Calculated properties

NbZr₄C₄ in I4/m, No. 87 | DFT (r2SCAN) | field gradient Vzz (Zr): 5.22 ×10²¹ V/m² | field gradient's asymmetry (Zr): 0.36 | quadrupole coupling size (Zr): 22.2 MHz | highest NQR line (Zr): 6.51 MHz | field gradient Vzz (Nb): 20.2 ×10²¹ V/m² | field gradient's asymmetry (Nb): 0.00
Bi₄Cd in P2₁/c, No. 14 | DFT (r2SCAN) | formation energy: 0.07 eV/atom
zirconium fluoride (ZrF₄) in P2₁/c, No. 14 | DFT (r2SCAN) | hole mass (at 8° from the normal to the ab plane): 6.8 m_e | hole mass (along b): 20 m_e | hole mass (at 8° from a): 21 m_e
Ag2GaBSe4 in I-4 | DFT (r2SCAN) | mean Bader charge (Ag): 0.35 e | mean Bader charge (Ga): 1.06 e | mean Bader charge (B): 0.85 e | mean Bader charge (Se): -0.65 e
ordered Ba₀.₈Sr₀.₂S in Immm, No. 71, 300 K | r²SCAN+rVV10 | cubic forces at classical thermal displacements percent of harmonic: 19 | four phonon percent of heat carrying phonons scattering: 7 | tunnelling percent of conductivity: 3
SnCl3 in C2/m, at 6 GPa | PET-OMAD-S+D3(BJ) (machine-learned potential) (remark: doubtful: the cells may differ in a second way, such as a distortion that only some of them made, so their differences needn't come from the stated change; without LO-TO splitting) | highest zone-center phonon: 380 cm-1
Li₄SeO₅ in C2/c, No. 15 | DFT (r2SCAN) | elastic constant (C11): 161 GPa | elastic constant (C12): 53.7 GPa | elastic constant (C13): 22.3 GPa | elastic constant (C22): 106 GPa | elastic constant (C23): 61.7 GPa | elastic constant (C33): 133 GPa
CaGa4O7 in C2/c, (111) surface | DFT (r2SCAN) | surface ionization energy: 6.32 eV